First-principles data

Task: estimate the r2SCAN result for BaCd2F7 (space group I4/mmm).
Answer: imaginary part of the interband dielectric function at 3 eV 0.04 and imaginary part of the interband dielectric function at 5 eV 0.06

Q: What does r²SCAN+rVV10 give for Pm-3m ScPt(111)/R-3m Cs2O(0001)?
A: The closest atomic contact across the interface is 3.27 angstrom and the interface dipole barrier is 2.70 eV.

Task: estimate the r2SCAN result for CaRh3Zn2 (space group P6/mmm).
Answer: ρλ product along the least favorable axis 14.1 ×10⁻¹⁶ Ω m²

Q: What does r2SCAN give for Na2IrH2F8 (space group C2/m)?
A: The effective density of states in the valence band at 300 K is 8.2e+20 cm^-3, the splitting between the top valence band and the next same-spin band is 0.00 eV and the splitting between the highest spin-up and highest spin-down valence states is 0.26 eV.

Q: What does PBEsol give for WMo4Ni (space group P-1)?
A: The density of states within about 0.4 eV of the Fermi energy is 1.062 states/eV per atom, the polycrystalline shear modulus in the Voigt-Reuss-Hill approximation is 91.28 GPa, the Young's modulus E in the Hill approximation is 245.9 GPa, the VRH Poisson's ratio is 0.347, the polycrystalline longitudinal elastic wave velocity vl is 5.756 km/s and the polycrystalline shear wave velocity is 2.785 km/s.

Q: What does PBEsol+SOC give for CaAu2Si2 (space group I4/mmm)?
A: The superconducting energy gap is 0.022 meV, the London penetration length is 43 nm, the SC coherence length (ξ) is 6100 nm, the electronic specific heat coefficient γ including electron-phonon enhancement is 4.4 mJ/(K² mol of formula units), the electronic density of states N(EF) for both spin directions is 0.27 per eV per atom and the ωp is 5.5 eV.

Task: estimate the r²SCAN+SOC result for electrons in ScPt2Si (space group Cmcm) (remark: The undoped crystal's own electrons and holes change the coefficient by 10 μV/K or more up to 10²¹ per cm³ at 300 K, up to 10²¹ at 600 K and up to 10²¹ at 900 K, and the second set's often at heavier doping and lower temperature too. Those values, of which some even have their sign reversed, hang on the overlap, and on giving electrons and holes the same relaxation time).
Answer: absolute Seebeck coefficient S(T = 900 K) at doping level N = 1e+18 cm⁻³ 7 μV/K, absolute Seebeck coefficient S(T = 900 K) at doping level N = 1e+19 cm⁻³ 7 μV/K, absolute Seebeck coefficient S(T = 900 K) at doping level N = 1e+20 cm⁻³ 7 μV/K and absolute Seebeck coefficient S(T = 900 K) at doping level N = 1e+21 cm⁻³ 7 μV/K

Q: What does PBEsol+SOC give for Co2PdTe4 (space group Fd-3m)?
A: The ωp is 2.4 eV, the Fermi-surface rms of the electron group velocity is 0.36 ×10⁶ m/s, the ω_log is 14 meV, the ħω̄_2 is 19 meV, the electron-phonon coupling constant λ times mean square phonon energy is 91 meV² and the phonon energy at which the cumulative electron-phonon coupling λ(ω) reaches half its total is 15 meV.

Q: What does r2SCAN give for Ti4Ni3Sn4 (space group P-43m)?
A: The modulus of rigidity is 59 GPa and the Young's modulus E is 152 GPa.

Task: estimate the r²SCAN+rVV10 result for ZnBeSeS (space group R3m) (temperature: 300).
Answer: κL,c(300 K) from DFT (r2SCAN) + phonon BTE 26.77 W/(m·K) and isotope effect P = κ_pure/κ_nat − 1 on the lattice thermal conductivity at 300 K in vdW-corrected r2SCAN 10.8 %

Task: estimate the r2SCAN result for ZrAgAl (space group Cmcm).
Answer: modulus of rigidity 50.3 GPa, Young's modulus E 131 GPa, Poisson's ratio ν 0.30, theoretical density 6.79 g/cm3, modulus of hydrostatic compression 111 GPa and A^U 1.6

Q: What does r²SCAN+U+rVV10 give for AlSnNbO6 (space group P2) (non-spin-polarized)?
A: The calculated smallest direct gap is 3.06 eV.